First-principles data

CuIn<sub>5</sub> in #123 / r²SCAN / bulk resistivity times mean free path along the axis where the product is largest 8.81 ×10⁻¹⁶ Ω m²